Calculated properties

According to r2SCAN, Ti$_{6}$Au$_{3}$N$_{4}$ (P$\bar{3}$1m) has a unit-cell volume (26 atoms) of 327.3 Å³ and a volume per atom of 12.59 Å³.
At the r2SCAN level, Li2BeSi (F-43m) shows a unit-cell volume of 187.1 Å³ and a number of atoms in the cell of 16.